Simulation summary

Y2Ge2O7 (space group P43212) was studied in DFT-r2SCAN, where its in-plane (ab) electron effective mass equals 0.55 m₀ and its me* along c equals 0.39 m₀. ThLiAsO (space group P4/nmm, tetragonal) was studied in DFT-r2SCAN, where its in-plane (ab) electron effective mass equals 0.28 m₀ and its me* along c equals 16 m₀. WO3 (space group P4/nmm) was studied in DFT-r2SCAN, where its in-plane (ab) electron effective mass equals 0.19 m₀. Experiment gives WO3 (P21/c) an electron mass of 0.9 m_e (298 K, approximate value). InBi2AgSe5 (space group Cmc2_1, orthorhombic) was studied in r2SCAN+rVV10, where its electron effective mass along the a axis equals 0.18 m₀, its me* along c equals 0.75 m₀ and its electron effective mass along [010] equals 4.0 m₀. epsilon-VO(PO4) (space group Cc) was studied in DFT-r2SCAN, where its electron effective mass along [010] equals 1.8 m₀, its effective electron mass at 8° to the a direction equals 2.4 m₀ and its electron effective mass at 8° from the normal to the ab plane equals 7.5 m₀. Within r2SCAN+rVV10, Rb2GeCl5F (space group I4mm, tetragonal) is found to have an in-plane (ab) electron effective mass of 0.55 m₀ and a me* along c of 0.67 m₀. Within DFT-r2SCAN, HgTlNaF6 (space group P4_2nm, tetragonal) is found to have an in-plane (ab) electron effective mass of 0.52 m₀ and a me* along c of 0.49 m₀. Within r2SCAN+rVV10, SnGaInF6 (space group P3m1, trigonal) is found to have an in-plane (ab) electron effective mass of 0.65 m₀ and a me* along c of 0.82 m₀. Within r2SCAN+rVV10, K2CsOI (space group P4/mmm, tetragonal) is found to have an in-plane (ab) electron effective mass of 0.45 m₀ and a me* along c of 0.29 m₀. Within r2SCAN+rVV10, C5H10N3O4P (space group P-1, triclinic) is found to have an effective electron mass at 8° to the a direction of 2.3 m₀ and an effective electron mass at 15° to the b* axis of 7.8 m₀. PaScAgS4 (space group Imma, orthorhombic) was studied in DFT-r2SCAN, where its electron effective mass along [010] equals 0.44 m₀, its electron effective mass along the a axis equals 0.52 m₀ and its me* along c equals 0.63 m₀. Rb2VO8P2 (space group Pnma, orthorhombic) was studied in r2SCAN+U, where its me* along c equals 12 m₀, its electron effective mass along [010] equals 14 m₀ and its electron effective mass along the a axis equals 24 m₀. Within r2SCAN+rVV10, La2OCl3 (space group C2/m, monoclinic) is found to have an electron effective mass me* at 12° to [101] of 4.9 m₀, an electron effective mass me* at 13° to [10−1] of 6.0 m₀ and an electron effective mass along [010] of 6.1 m₀. Within r2SCAN+U, Fe2MnCa3O8 (space group P2_1, monoclinic) is found to have an electron effective mass along [010] of 5.1 m₀, a me* at 3° from c of 6.2 m₀ and a mn* at 3° to the bc-plane normal of 16 m₀. C13H10Br2N2 (space group C2/c, monoclinic) was studied in r2SCAN+rVV10, where its effective electron mass at 5° to the a direction equals 1.6 m₀, its electron effective mass along [010] equals 2.7 m₀ and its electron effective mass at 5° from the normal to the ab plane equals 24 m₀. Within r2SCAN+rVV10, Sb6O5F8 (space group P1) is found to have an effective electron mass at 2° to the a direction of 0.95 m₀, an electron effective mass at 13° from the normal to the ab plane of 4.7 m₀ and an effective electron mass at 6° to the b* axis of 16 m₀. Within DFT-r2SCAN, Bi2Ir2NbSc (space group Pmn2_1, orthorhombic) is found to have an electron effective mass along the a axis of 0.27 m₀, a me* along c of 0.30 m₀ and an electron effective mass along [010] of 0.41 m₀. MoO3 (space group Cmcm, orthorhombic) was studied in DFT-r2SCAN, where its me* along c equals 0.28 m₀, its electron effective mass along [010] equals 1.3 m₀ and its electron effective mass along the a axis equals 1.3 m₀. AuSCl5 (space group P21/c) was studied in r2SCAN+rVV10, where its electron effective mass me* at 25° to [101] equals 1.7 m₀, its electron effective mass along [010] equals 6.4 m₀ and its electron effective mass me* at 3° to [10−1] equals 12 m₀. Within DFT-r2SCAN, PbRhCsH6 (space group P3m1, trigonal) is found to have an in-plane (ab) electron effective mass of 0.57 m₀ and a me* along c of 4.7 m₀. Within DFT-r2SCAN, RbAcW2O8 (space group C2/m) is found to have an electron effective mass perpendicular to the ab plane of 5.9 m₀, an electron effective mass along the a axis of 10 m₀ and an electron effective mass along [010] of 11 m₀. FeVP2O8F2 (space group P-1, triclinic) was studied in r2SCAN+U, where its electron effective mass along the a axis equals 1.7 m₀, its me* at 20° from c equals 10 m₀ and its effective electron mass at 9° to the b* axis equals 16 m₀. Within r2SCAN+rVV10, Cd2Ba3Li2As4 (space group P-3m1, trigonal) is found to have an in-plane (ab) electron effective mass of 0.11 m₀ and a me* along c of 18 m₀. Within r2SCAN+rVV10, C10H17NO (space group P-1, triclinic) is found to have an electron effective mass me* at 8° to [10−1] of 4.7 m₀ and an electron effective mass me* at 17° to [101] of 11 m₀.